{"formula": "a-O66.67Si33.33", "case": "Co incorporated on the Si site", "xc": "HSE06", "remark": "this method failed its lab check; a learned potential made the glass; HSE06 spreads holes too much in silica", "standard deviation over sites of the transition level above valence band (+1/0) [eV]": 0.15, "standard deviation over sites of the transition level above valence band (0/-1) [eV]": 0.11, "standard deviation over sites of the transition level above valence band (-1/-2) [eV]": 0.15}
{"formula": "amorphous HfSiO4", "case": "Ba on Hf's site", "xc": "HSE06", "remark": "this method failed its lab check; a learned potential made the glass", "standard deviation over sites of the transition level above valence band (0/-1) [eV]": 0.21, "standard deviation over sites of the transition level above valence band (-1/-2) [eV]": 0.37, "standard deviation over sites of the transition level above valence band (0/-2) [eV]": 0.22}